DFT results

- chalcopyrite ZnGeAs₂, at 600 K: r2SCAN meta-GGA phonon thermal conductivity 8.9 W m-1 K-1, lattice thermal conductivity κ_pure of isotopically pure material 9.0 W m-1 K-1, lattice thermal conductivity at a crystallite size of 100 nm 4.7 W m-1 K-1, lattice thermal diffusivity 4.9 mm²/s, volumetric heat capacity at constant volume 1.81 MJ/(m³ K), anharmonic linewidth/frequency (heat-capacity-weighted, %) 1.6
- SrSnS₃ (Pnma, no. 62), at 300 K: r2SCAN meta-GGA a-axis lattice thermal conductivity 1.6 W m-1 K-1, b-axis lattice thermal conductivity 3.5 W m-1 K-1, lattice thermal conductivity along [001] 1.8 W m-1 K-1
- Li2Nb2SeS3 (P3m1), at 300 K: r2SCAN meta-GGA phonon thermal conductivity 9.7 W m-1 K-1, lattice thermal conductivity κ_pure of isotopically pure material 10 W m-1 K-1, lattice thermal conductivity at a crystallite size of 100 nm 7.1 W m-1 K-1, lattice thermal diffusivity 4.4 mm²/s, volumetric heat capacity at constant volume 2.21 MJ/(m³ K), anharmonic linewidth/frequency (heat-capacity-weighted, %) 1.6
- CsAuPSeS2 (C2/m), at 300 K: r2SCAN+rVV10 a-axis lattice thermal conductivity 0.96 W m-1 K-1, b-axis lattice thermal conductivity 0.86 W m-1 K-1, lattice thermal conductivity along [001] 1.9 W m-1 K-1